Calculated properties

(101)-oriented fct iron platinum surface, film 4.4 angstroms in thickness / DFT-PBEsol / ⟨dNN⟩: 2.556 Å / z_max − z_min of the slab's atomic positions: 2.426 Å / minimum interatomic distance: 2.556 Å
In3AsSb2 [P-3m1], (11-20) surface, 8.2 Å film / DFT-PBEsol / ⟨dNN⟩: 2.816 Å / z_max − z_min of the slab's atomic positions: 7.311 Å / minimum interatomic distance: 2.725 Å